Computed values

tetragonal HgBrI in P-4m2, no. 115; PET-OMAD-S+D3(BJ) (machine-learned potential); cell volume V 200.3 Å³; number of formula units Z 2
Ta12SnAu3 in Fm-3; r2SCAN meta-GGA; unit cell volume 1146 Å³; number of atoms in the cell 64
cubic CO2 in Pa-3, no. 205; r²SCAN+rVV10; conventional cell volume (12 atoms) 161.2 Å³
tetragonal Hf2RhAg3 in P4mm, no. 99; r2SCAN meta-GGA; volume of the conventional unit cell (6 atoms) 106.7 Å³
orthorhombic Sr3Zn2Sn2 in Immm, no. 71; r2SCAN meta-GGA; cell volume (14 atoms) 434.0 Å³
orthorhombic GaAlO3 in Pnma, no. 62; r²SCAN+rVV10; volume of the unit cell (20 atoms) 198.6 Å³
cubic Zr3FeO in Pm-3m, no. 221; PET-OMat-S (machine-learned potential) (remark: not the ground state); unit cell volume (Z = 1) 89.24 Å³
orthorhombic Hf2AgZn3 in Fmmm, no. 69; r2SCAN meta-GGA; volume of the unit cell 819.4 Å³; number of formula units Z 8; volume per atom 17.07 Å³
tetragonal scheelite BiVO4; r2SCAN meta-GGA; unit cell volume 304.8 Å³; number of formula units Z 4
tetragonal PtNi2Al3 in P4/mmm, no. 123; PET-OMat-S (machine-learned potential); cell volume (6 atoms) 77.53 Å³
rock salt SnTe in Fm-3m, no. 225; rev-vdW-DF2; cell volume 267.9 Å³; number of formula units Z 4
LiAg3TiSe4 in P-43m; SevenNet-0+D3(BJ) (machine-learned potential); unit cell volume (Z = 1) 224.2 Å³
tetragonal Mn2MoGe in I4/mmm, no. 139; r2SCAN meta-GGA; unit-cell volume (Z = 2) 114.0 Å³
ZnAl2P4 in P21/c; r2SCAN meta-GGA; unit-cell volume (56 atoms) 1131 Å³
monoclinic Ce2Ta2O7Cl2 in C2/m, no. 12; r²SCAN+U; unit-cell volume 388.4 Å³; number of atoms in the cell 26; volume per atom 14.94 Å³
HfNb5Ti4Si6 in Amm2; GGA-PBE; unit cell volume 509.9 Å³; number of formula units Z 2